DFT results

Within r2SCAN, cubic AgZnMn4Se8 (space group No. 216) (at a temperature of 300 K) (remark: metallic, and in good metals electrons carry most of the heat; the lattice part leaves out scattering by electrons, so may be too high) is found to have a κ_L of 2.3 W m-1 K-1, a phonon thermal conductivity of the isotopically pure crystal of 2.3 W m-1 K-1, a lattice thermal conductivity including grain-boundary scattering (100 nm grains) of 1.5 W m-1 K-1, a phonon thermal diffusivity of 1.3 mm²/s, a ρc_v of 1.81 MJ/(m³ K) and a heat-capacity-weighted phonon–phonon linewidth in per cent of frequency of 2.2.
ZrNiAgAl (space group P-6m2) was studied in HSEsol, where its near-Fermi-level density of states (DOS, window half-width ≈ 0.2 eV) equals 0.428 states/eV per atom.
Within r2SCAN, CuScZrSe4 (space group Imma) (at 600 K) is found to have a phonon frequency below which 50% of the heat is carried of 35 1/cm and a phonon frequency below which 90% of the heat is carried of 100 1/cm.
The neutral Ga vacancy in monoclinic AgGaSe2O8 (space group No. 12) (48-atom simulation cell, with respect to the elemental phases) was studied in MACE-MPA-0+D3(BJ) (machine-learned potential), where its formation enthalpy equals 6.68 eV.
Within r2SCAN with HSE06 band edges, a Pr atom occupying a Th lattice site in hexagonal Rb2ThF6 (space group No. 189) (remark: further charges may be stable; 4f levels left out) is found to have a (0/−) level relative to the valence band maximum of 2.71 eV and a (0/−) level's depth below the conduction band minimum of 6.02 eV.
half-Heusler HfRhBi was studied in LDA, where its volume equals 20.8 A^3/atom.
Within r2SCAN shifted to the HSE06 gap, monoclinic K2Ba2NpO6 (space group No. 12) is found to have a refractive index extrapolated to infinite wavelength of 1.76, an electronic dielectric constant of 3.10, a RI at 589 nm of 1.79, an optical anisotropy Δn in the long-wavelength limit of 0.100, a birefringence Δn at 589 nm of 0.109 and an Abbe number V_d of 35.
triclinic CuGe12Si16P3 (space group No. 1) was studied in r2SCAN, where its crystal density equals 3.71 g/cc, its E_hull (compound itself excluded from the hull) equals 70 meV/atom and its crystal binding energy relative to isolated atoms equals 4.21 eV atom⁻¹.